crystal	symmetry	system	theory	remark	result
orthorhombic silicon diselenide	Ibam, orthorhombic	-	vdW-DF3-opt2	-	computed smallest direct gap 1.60 eV
Au₂N₂C₂SO	Pm, monoclinic	(001) plane strained biaxially by +3%, remaining dimensions unchanged	r2SCAN+D3(BJ)	-	lowest optical-branch frequency at the BZ center (negative for an imaginary mode) 31.12 cm⁻¹
Y₆Ni₂Rh	Immm, orthorhombic	-	Meep, on r2SCAN	-	ER of the wire-grid polarizer (WGP) at 193 nm 10.0 dB; wire-grid polarizer transmittance at 193 nm 24 %
YCu2Si2	I4/mmm	(100) surface, 7.9 Å film	r2SCAN+SOC	-	surface energy per unit area 1.78 J/m2
HfAuIn	F-43m	-	LDA	-	direction-averaged hole mass mh (harmonic mean) 0.538 m_e
Sc₄AsP₂S	P2/m, monoclinic	-	r²SCAN	-	elastic modulus c44 81.7 GPa; elastic modulus c55 82.1 GPa; elastic modulus c66 70.8 GPa; elastic modulus c15 -17.7 GPa; elastic modulus c25 17.1 GPa; elastic modulus c35 -0.1 GPa
aluminum antimonide (001)–Yb₃Ge₅ interface	-	-	r2SCAN with HSE06 band edges	this method failed a lab check: a barrier's change between two contacts on one III–V crystal; this method failed a lab check: a barrier's change between two nitrides or other such compounds on Si or Ge	n-type barrier height 0.837 eV; p-type barrier height 0.734 eV
C₁₆H₁₆N₂Se₄	P1̄, triclinic	-	r²SCAN	doubtful: it includes the strain energy of another functional's geometry	formation energy per atom 0.03 eV atom⁻¹